First-principles data

Mg4In3Bi2 (P-1)
functional: r2SCAN+rVV10
imaginary part of the dielectric constant due to interband transitions at 0.5 eV: 137
imaginary part of the dielectric constant due to interband transitions at 0.75 eV: 100
imaginary part of the dielectric constant due to interband transitions at 1 eV: 73
imaginary part of the dielectric constant due to interband transitions at 1.25 eV: 61
imaginary part of the dielectric constant due to interband transitions at 1.5 eV: 42
imaginary part of the dielectric constant due to interband transitions at 2 eV: 23

LaPd5Al4 (P4/mmm)
functional: HSE06
volume: 15.9 Å3/atom

WSeS (tungsten sulfide selenide) (P-6m2)
functional: r2SCAN+rVV10
average linear TEC at T = 1000 K: 7.8 ppm/K
average linear TEC at T = 1300 K: 7.8 ppm/K

Ba2GaGeN (P21/m), V on Ga's site, in the growth that favours it most
functional: r2SCAN+rVV10 with HSE06 band edges
remark: further charges may be stable
defect formation energy at mid-gap: 3.17 eV

GeC (germanium carbide) (P-4m2)
functional: PET-OMAD-S (machine-learned potential)
remark: doubtful: it relaxed to a cell whose proportions differ from the given one's by over 8%
volume: 12.2 Å3/atom

Y3GaN (Pm-3m)
functional: r²SCAN
Y–N nearest-neighbor distance: 2.37 Å
Y–Ga nearest-neighbor distance: 3.35 Å

HfMo3O6 (P2/m)
functional: r²SCAN
remark: the magnetic order is undecided
total magnetic moment per atom: 0.02 μ_B/atom

cubic silver(I) phosphate
functional: r²SCAN
density ρ: 6.37 g/cm3
formation energy ΔEcp relative to the most competing phases: 12 meV atom⁻¹
cohesive energy: 4.14 eV per atom
expt.: density = 6.37 g/cm³

Ca2NiRh4As3 (P-4m2)
functional: r²SCAN
log-log slope of magnetic moment versus volume: 1.61
incompressibility K: 136 GPa

GaTaO4 (gallium orthotantalate) (Pnc2)
functional: r²SCAN
powder SHG coefficient: 1.07 pm/V
maximum SHG coefficient d for parallel pump and harmonic polarizations: 2.32 pm/V
Miller δ: 0.021 pm/V

Ag3Au6Ga (P21/m)
functional: r²SCAN
average QTAIM atomic volume of Ag: 15.9 Å³
average QTAIM atomic volume of Au: 18.9 Å³
average QTAIM atomic volume of Ga: 12.3 Å³

WCr2PtP (P4/mmm)
functional: SCAN
total magnetic moment per atom: 0.00 μ_B/atom

Sc2Pd5Cu (Pbam)
functional: r²SCAN
Drude plasma frequency: 4.07 eV
rms electron group velocity at EF: 6.69 ×10⁵ m/s
ρ0λ product: 21.1 ×10⁻¹⁶ Ω m²
lowest free-carrier plasma energy: 3.81 eV
ωp,max: 4.21 eV
best-axis ρλ: 19.9 ×10⁻¹⁶ Ω m²

Ca3ZnO4 (Cmmm), valence-band holes
functional: HSE06 with spin–orbit coupling
max. power factor/τ (T = 300 K): 26 ×10¹⁰ W/(m K² s)
max. power factor/τ (T = 600 K): 57 ×10¹⁰ W/(m K² s)
max. power factor/τ (T = 900 K): 66 ×10¹⁰ W/(m K² s)

Li8SiO6 (P63cm)
functional: r²SCAN
rms atomic displacement of lithium per Cartesian direction at 298 K: 0.100 Å
rms atomic displacement of silicon per Cartesian direction at 298 K: 0.063 Å
rms atomic displacement of oxygen per Cartesian direction at 298 K: 0.078 Å

Ba2HfTe2S2 (I4/mmm), at 300 K
functional: r2SCAN+rVV10
median vg (heat carriers, lowest-κ direction): 1.6 km s⁻¹
median phonon lifetime (heat-carrying modes, minimum-κ direction): 23 ps

cubic Rb2O(110)/tetragonal Na2HgO2(110) junction
functional: r2SCAN+rVV10
ideal work of separation: 0.455 J/m^2
minimum atom–atom distance between film and substrate: 2.46 Å
interfacial dipole shift: -0.995 eV

ordered AuBr0.75Cl0.25 (Cmm2)
functional: r2SCAN+rVV10
average QTAIM atomic volume of Au: 23.1 Å³
average QTAIM atomic volume of Br: 31.0 Å³
average QTAIM atomic volume of Cl: 26.2 Å³

Ba5SrLa2Fe4O15 (Cc)
functional: r²SCAN
mean-field transition temperature TMF: 353 K
ΘCW: -337 K

Ru2Al3 (I4/mmm), T = 600 K
functional: r²SCAN
cubic anharmonicity of the forces at classical thermal amplitudes as a percentage of the harmonic term: 18
Γ_4ph as a percentage of Γ_total for heat-carrying phonons: 7
Wigner coherence term as a percentage of total κL: 3

Zr2RuGe2 (P4/mbm), +0.5% [110] uniaxial strain
functional: HSE06
volume: 17.3 Å3/atom

NaCa2CsCl6 (R3)
functional: PBEsol
Voigt–Reuss–Hill shear modulus: 10.25 GPa
Hill-averaged Young's modulus: 27.01 GPa
C11: 37.79 GPa
C12: 17.51 GPa
C13: 19.11 GPa

V5Sb(PO4)6 (P1)
functional: r2SCAN+U
conduction-band effective mass: 29.00 mₑ

Cu3AsO2Se2 (C2)
functional: PBEsol
N(E) within ~0.2 eV of EF: 0.565 states/eV per atom

Ba3Al2Sn3 (Cmcm)
functional: r²SCAN
average partial charge on barium by Bader partitioning: 1.17 e
average partial charge on aluminum by Bader partitioning: 0.54 e
average partial charge on tin by Bader partitioning: -1.53 e

Ba2ZnF7 (C2/c)
functional: r²SCAN
Drude plasma frequency: 0.56 eV
rms electron group velocity at EF: 0.52 ×10⁵ m/s
ρ0λ product: 86.7 ×10⁻¹⁶ Ω m²
lowest free-carrier plasma energy: 0.38 eV
ωp,max: 0.74 eV
best-axis ρλ: 54.8 ×10⁻¹⁶ Ω m²

Cd5Sn3Ge2N10 (Pna21)
functional: HSE06
calculated energy band gap: 1.32 eV

C7H7CuINO (P212121)
functional: r2SCAN+rVV10
elastic stiffness constant C11: 21.9 GPa
elastic stiffness constant C12: 5.8 GPa
elastic stiffness constant C13: 8.1 GPa
elastic stiffness constant C22: 18.4 GPa
elastic stiffness constant C23: 11.4 GPa
elastic stiffness constant C33: 23.5 GPa

In3GaAl2P6 (P3m1)
functional: PET-MAD-S 1.6+D3(BJ) (machine-learned potential)
bulk modulus: 75 GPa

chalcopyrite CuGaSe2 (I-42d), +2.25% biaxial strain in the (110) plane, other dimensions held
functional: r²SCAN
lowest zone-centre optic mode frequency (negative when imaginary): 66.55 cm-1

Mn6CoIr (Cmmm)
functional: r²SCAN
elastic stiffness constant C11: 155 GPa
elastic stiffness constant C12: 120 GPa
elastic stiffness constant C13: 116 GPa
elastic stiffness constant C22: 190 GPa
elastic stiffness constant C23: 13.7 GPa
elastic stiffness constant C33: 181 GPa

interface between Ni(111) and GeO2(110) (rutile structure)
functional: r2SCAN+rVV10
interlayer distance at the interface: 1.74 Å